## zincochromite (zinc chromite), spin polarization neglected
DFT (PBEsol) results
ΔE vs. ferromagnetic start: 1022 meV per Cr atom